Compound, Symmetry, Theory, Result
NaUICl₄, "C2/m, monoclinic", r²SCAN+U, effective density of valence states at 300 K 1.1e+21 per cm³; distance to the next valence band of its spin 0.01 eV; distance to the valence top of the other spin 0.55 eV
Na2Co5Mo4O16Cl4, P-1, r²SCAN+U, effective density of valence states at 300 K 7.7e+19 per cm³; distance to the next valence band of its spin 0.14 eV; distance to the valence top of the other spin 0.28 eV
magnesium tungsten oxide (Mg₄W₂O₉), "C2/c, monoclinic", r²SCAN+U, effective density of valence states at 300 K 2.8e+20 per cm³; distance to the next valence band of its spin 0.00 eV; distance to the valence top of the other spin 2.67 eV
Mg₃Mn₅O₄(BO₃)₄, "P1, triclinic", r²SCAN+U, effective density of valence states at 300 K 2e+20 per cm³; distance to the next valence band of its spin 0.16 eV; distance to the valence top of the other spin 0.73 eV
potassium lithium titanium chloride (KLi₂TiCl₆), "P1̄, triclinic", r²SCAN+U+rVV10, effective density of valence states at 300 K 3.6e+20 per cm³; distance to the next valence band of its spin 1.71 eV; distance to the valence top of the other spin 1.78 eV
MoP₂O₇, "C2/c, monoclinic", r²SCAN+U, effective density of valence states at 300 K 1.8e+20 per cm³; distance to the next valence band of its spin 0.00 eV; distance to the valence top of the other spin 1.48 eV
manganese protactinium neptunium oxide (MnPaNpO₆), "C2/c, monoclinic", r²SCAN+U, effective density of valence states at 300 K 6.6e+20 per cm³; distance to the next valence band of its spin 0.00 eV; distance to the valence top of the other spin 1.70 eV
lead europium zirconium oxide (PbEuZr₂O₆), "Imm2, orthorhombic", DFT (r2SCAN), effective density of valence states at 300 K 2.5e+21 per cm³; distance to the next valence band of its spin 0.00 eV
cesium zinc chromium bromide (CsZn₂CrBr₈), "R3̄, rhombohedral", r²SCAN+U+rVV10, effective density of valence states at 300 K 6.2e+20 per cm³; distance to the next valence band of its spin 0.00 eV; distance to the valence top of the other spin 0.00 eV
BaMn₃(PO₄)₃, "Imma, orthorhombic", r²SCAN+U, effective density of valence states at 300 K 9.7e+19 per cm³; distance to the next valence band of its spin 0.00 eV; distance to the valence top of the other spin 1.35 eV
cesium neptunium vanadium iodide (CsNpVI₆), "P312, trigonal", r²SCAN+U+rVV10, effective density of valence states at 300 K 3.1e+20 per cm³; distance to the next valence band of its spin 0.00 eV; distance to the valence top of the other spin 0.39 eV
calcium iridium fluoride (CaIrF₆), "C2/m, monoclinic", r²SCAN+rVV10, effective density of valence states at 300 K 2.4e+21 per cm³; distance to the next valence band of its spin 0.17 eV
cesium protactinium bromide (CsPaBr₄), "C2/m, monoclinic", r²SCAN+rVV10, effective density of valence states at 300 K 1.2e+21 per cm³; distance to the next valence band of its spin 0.00 eV; distance to the valence top of the other spin 2.83 eV
indium titanium tin chloride (InTiSnCl₆), "C2, monoclinic", r²SCAN+U+rVV10, effective density of valence states at 300 K 5.5e+19 per cm³; distance to the next valence band of its spin 0.89 eV; distance to the valence top of the other spin 0.55 eV
cesium lithium rhodium fluoride (CsLiRhF₆), "P312, trigonal", DFT (r2SCAN), effective density of valence states at 300 K 9e+20 per cm³; distance to the next valence band of its spin 0.01 eV; distance to the valence top of the other spin 0.28 eV
Rb3Np3ZrSe8, R-3m, r²SCAN+rVV10, effective density of valence states at 300 K 6.8e+19 per cm³; distance to the next valence band of its spin 0.00 eV; distance to the valence top of the other spin 1.53 eV